a learned potential, on a structure that the potential relaxed and DFT didn't gives Sc3RuBr4 [No. 62] a MLIP-relaxed volume (no DFT relaxation) of 25.42 A^3/atom, a MLFF formation energy E_form of the MLFF-optimised structure without DFT re-optimisation of -1.441 eV/atom and a machine-learned force field energy above the hull of competing phases (MLFF-optimised geometry, not optimised by DFT) of 45 meV/atom. a learned potential, on a structure that the potential relaxed and DFT didn't gives Mg2HBO4 [Ama2] a MLIP-relaxed volume (no DFT relaxation) of 13.74 A^3/atom, a MLFF formation energy E_form of the MLFF-optimised structure without DFT re-optimisation of -2.616 eV/atom and a machine-learned force field energy above the hull of competing phases (MLFF-optimised geometry, not optimised by DFT) of 81 meV/atom. a learned potential, on a structure that the potential relaxed and DFT didn't gives SrPd3B [No. 221] a MLIP-relaxed volume (no DFT relaxation) of 16.22 A^3/atom, a MLFF formation energy E_form of the MLFF-optimised structure without DFT re-optimisation of -0.469 eV/atom and a machine-learned force field energy above the hull of competing phases (MLFF-optimised geometry, not optimised by DFT) of 87 meV/atom.